{"compound": "K2HfTeO6", "space_group": "Fm-3m", "method": "GGA-PBEsol", "unit cell volume (40 atoms) [Å³]": 511.7}